Within r²SCAN, tetragonal UAsTe (space group I4/mmm) is found to have a cell volume (Z = 4) of 313.0 Å³.
Within r2SCAN+rVV10, rhombohedral Sn2GeS6 (space group R-3) is found to have a cell volume (hexagonal axes, 27 atoms) of 591.6 Å³.
Within r²SCAN, orthorhombic Sr3MgO4 (space group Amm2) is found to have a cell volume (Z = 2) of 258.4 Å³.
Within r²SCAN, rhombohedral ordered Sc0.2In0.6Ga0.2N (space group R3m) is found to have a cell volume (hexagonal axes) of 435.3 Å³, a number of atoms in the cell of 30 and a volume per atom of 14.51 Å³.
Within PET-OMAD-S (machine-learned potential), rhombohedral MgCd4S5 (space group R3m) is found to have a cell volume (hexagonal axes) of 729.0 Å³ and a number of formula units Z of 3.
Within GGA-PBEsol, cubic YPb3 (space group Pm-3m) is found to have a cell volume of 110.4 Å³ and a number of formula units Z of 1.
Within sX-LDA, monoclinic Ga3AlAsSb3 (space group Cm) is found to have a cell volume of 421.6 Å³ and a number of formula units Z of 2.
KFe4O7 (space group P312) was studied in r²SCAN, where its cell volume equals 153.5 Å³, its number of atoms in the cell equals 12 and its volume per atom equals 12.79 Å³.